DFT results

When Cr₂Fe₁₅Sm₂ (R3̄m) is calculated with r²SCAN, the energy above the hull (EAH) is 106 meV atom⁻¹, the DOS at EF is 0.61 per eV per atom, the Sommerfeld parameter γ from the bare DOS at EF is 27.2 mJ/(mol K²), the D_calc is 7.79 g/cc and the net magnetic moment excluding 4f moments is 36.17 μB per formula unit.
When TmMn6Ge6 (P6/mmm) is calculated with r²SCAN, the energy above the hull (EAH) is 11 meV atom⁻¹, the DOS at EF is 0.24 per eV per atom, the Sommerfeld parameter γ from the bare DOS at EF is 7.4 mJ/(mol K²), the D_calc is 8.28 g/cc and the net magnetic moment excluding 4f moments is 0.00 μB per formula unit.
We ran r²SCAN on Ru2WAl (P4/mmm) and found that its energy above the hull (EAH) is 45 meV atom⁻¹, its cohesive energy of the solid is 6.45 eV/atom, its DOS at EF is 0.52 per eV per atom, its Sommerfeld parameter γ from the bare DOS at EF is 4.92 mJ/(mol K²), its D_calc is 12.29 g/cc and its ΔEf with SOC is -0.404 eV/atom.
When AuBHf (Cmcm) is calculated with r²SCAN, the energy above the hull (EAH) is 77 meV atom⁻¹, the cohesive energy of the solid is 6.08 eV/atom, the DOS at EF is 0.22 per eV per atom, the Sommerfeld parameter γ from the bare DOS at EF is 1.56 mJ/(mol K²), the D_calc is 15.25 g/cc and the ΔEf with SOC is -0.771 eV/atom.
When CuIn₂La₂ (C2/m) is calculated with r²SCAN, the energy above the hull (EAH) is 47 meV atom⁻¹, the cohesive energy of the solid is 3.80 eV/atom, the DOS at EF is 0.87 per eV per atom, the Sommerfeld parameter γ from the bare DOS at EF is 10.25 mJ/(mol K²) and the D_calc is 6.86 g/cc.
We ran r²SCAN on Ir₄Mn (I4/m) and found that its energy above the hull (EAH) is 17 meV atom⁻¹, its cohesive energy of the solid is 6.54 eV/atom, its DOS at EF is 0.77 per eV per atom, its Sommerfeld parameter γ from the bare DOS at EF is 9.05 mJ/(mol K²), its D_calc is 19.52 g/cc and its ΔEf with SOC is -0.197 eV/atom.
When NiPt₈ (I4/mmm) is calculated with r²SCAN, the energy above the hull (EAH) is 0.0 meV atom⁻¹, the cohesive energy of the solid is 5.61 eV/atom, the DOS at EF is 1.03 per eV per atom, the Sommerfeld parameter γ from the bare DOS at EF is 21.78 mJ/(mol K²), the D_calc is 20.03 g/cc and the ΔEf with SOC is -0.033 eV/atom.
When CaScSe₂ (P4/nmm) is calculated with r²SCAN, the energy above the hull (EAH) is 66 meV atom⁻¹, the cohesive energy of the solid is 4.81 eV/atom, the DOS at EF is 0.35 per eV per atom, the Sommerfeld parameter γ from the bare DOS at EF is 3.32 mJ/(mol K²) and the D_calc is 4.39 g/cc.
When GeTi₂Zr (Cmcm) is calculated with r²SCAN, the energy above the hull (EAH) is 4 meV atom⁻¹, the cohesive energy of the solid is 5.35 eV/atom, the DOS at EF is 0.69 per eV per atom, the Sommerfeld parameter γ from the bare DOS at EF is 6.48 mJ/(mol K²) and the D_calc is 5.97 g/cc.
When FeNiGa2 (P4/mmm) is calculated with r²SCAN, the energy above the hull (EAH) is 99 meV atom⁻¹, the cohesive energy of the solid is 3.96 eV/atom, the DOS at EF is 0.27 per eV per atom, the Sommerfeld parameter γ from the bare DOS at EF is 2.52 mJ/(mol K²) and the D_calc is 8.61 g/cc.
When La₂Pd₃Si (Fmmm) is calculated with r²SCAN, the energy above the hull (EAH) is 58 meV atom⁻¹, the cohesive energy of the solid is 5.02 eV/atom, the DOS at EF is 0.66 per eV per atom, the Sommerfeld parameter γ from the bare DOS at EF is 9.36 mJ/(mol K²) and the D_calc is 7.67 g/cc.
When Ca₂P₃Pd₇Zn (I4̄m2) is calculated with r²SCAN, the energy above the hull (EAH) is 0.0 meV atom⁻¹, the cohesive energy of the solid is 4.26 eV/atom, the DOS at EF is 0.32 per eV per atom, the Sommerfeld parameter γ from the bare DOS at EF is 9.8 mJ/(mol K²) and the D_calc is 7.52 g/cc.
We ran r²SCAN on SrZnSi2 (Cmcm) and found that its energy above the hull (EAH) is 69 meV atom⁻¹, its cohesive energy of the solid is 3.49 eV/atom, its DOS at EF is 0.26 per eV per atom, its Sommerfeld parameter γ from the bare DOS at EF is 2.44 mJ/(mol K²) and its D_calc is 4.22 g/cc.
When InPt₂Te₃ (P3̄m1) is calculated with r2SCAN+rVV10, the energy above the hull (EAH) is 1 meV atom⁻¹, the cohesive energy of the solid is 4.22 eV/atom, the DOS at EF is 0.26 per eV per atom, the Sommerfeld parameter γ from the bare DOS at EF is 3.72 mJ/(mol K²), the D_calc is 9.91 g/cc and the ΔEf with SOC is -0.454 eV/atom.
When RhRu₂Sc₃ (P4/mmm) is calculated with r²SCAN, the energy above the hull (EAH) is 1 meV atom⁻¹, the cohesive energy of the solid is 5.78 eV/atom, the DOS at EF is 0.52 per eV per atom, the Sommerfeld parameter γ from the bare DOS at EF is 7.38 mJ/(mol K²) and the D_calc is 7.45 g/cc.
We ran r²SCAN on AsCu₇ (Fm3̄m) and found that its energy above the hull (EAH) is 52 meV atom⁻¹, its cohesive energy of the solid is 3.72 eV/atom, its DOS at EF is 0.27 per eV per atom, its Sommerfeld parameter γ from the bare DOS at EF is 5.20 mJ/(mol K²) and its D_calc is 8.91 g/cc. Experiment gives AsCu7 (algodonite, orthorhombic) a density of 8.6 g/cm³.
We ran r²SCAN on BRhTa (Cmcm) and found that its energy above the hull (EAH) is 67 meV atom⁻¹, its cohesive energy of the solid is 7.20 eV/atom, its DOS at EF is 0.62 per eV per atom, its Sommerfeld parameter γ from the bare DOS at EF is 4.41 mJ/(mol K²), its D_calc is 13.38 g/cc and its ΔEf with SOC is -0.669 eV/atom.
When CaIrP (P2₁3) is calculated with r²SCAN, the energy above the hull (EAH) is 0.0 meV atom⁻¹, the cohesive energy of the solid is 5.33 eV/atom, the DOS at EF is 0.19 per eV per atom, the Sommerfeld parameter γ from the bare DOS at EF is 1.35 mJ/(mol K²), the D_calc is 7.40 g/cc and the ΔEf with SOC is -1.114 eV/atom.
When Rh2GaAl (Fm-3m) is calculated with r²SCAN, the energy above the hull (EAH) is 2 meV atom⁻¹, the cohesive energy of the solid is 5.27 eV/atom, the DOS at EF is 0.25 per eV per atom, the Sommerfeld parameter γ from the bare DOS at EF is 2.36 mJ/(mol K²) and the D_calc is 9.41 g/cc.
We ran r2SCAN+rVV10 on CuScGeTe3 (Cmcm) and found that its energy above the hull (EAH) is 118 meV atom⁻¹, its cohesive energy of the solid is 3.86 eV/atom, its DOS at EF is 0.12 per eV per atom, its Sommerfeld parameter γ from the bare DOS at EF is 1.68 mJ/(mol K²), its D_calc is 5.99 g/cc and its ΔEf with SOC is -0.532 eV/atom.
We ran r²SCAN on Mo₂Nb₃Ti₂ (C2/m) and found that its energy above the hull (EAH) is 52 meV atom⁻¹, its cohesive energy of the solid is 5.74 eV/atom, its DOS at EF is 1.33 per eV per atom, its Sommerfeld parameter γ from the bare DOS at EF is 21.98 mJ/(mol K²) and its D_calc is 7.97 g/cc.
We ran r²SCAN on zirconium silicon selenide (ZrSiSe) (P4/nmm) and found that its energy above the hull (EAH) is 0.0 meV atom⁻¹, its cohesive energy of the solid is 5.50 eV/atom, its DOS at EF is 0.08 per eV per atom, its Sommerfeld parameter γ from the bare DOS at EF is 0.54 mJ/(mol K²) and its D_calc is 5.84 g/cc. When it is measured, the density is 5.98 g/cm³ (tetragonal, X-ray density).
We ran r²SCAN on Sc₈Y (I4/mmm) and found that its energy above the hull (EAH) is 85 meV atom⁻¹, its cohesive energy of the solid is 3.95 eV/atom, its DOS at EF is 0.96 per eV per atom, its Sommerfeld parameter γ from the bare DOS at EF is 20.34 mJ/(mol K²) and its D_calc is 3.13 g/cc.
We ran r²SCAN on Co₂LaSb₂ (P4/nmm) and found that its energy above the hull (EAH) is 152 meV atom⁻¹, its cohesive energy of the solid is 4.19 eV/atom, its DOS at EF is 0.61 per eV per atom, its Sommerfeld parameter γ from the bare DOS at EF is 7.15 mJ/(mol K²), its D_calc is 8.34 g/cc and its ΔEf with SOC is -0.498 eV/atom.